## fcc Sb (Fm-3m, #225)
PBE results
unit cell volume (4 atoms): 109.5 Å³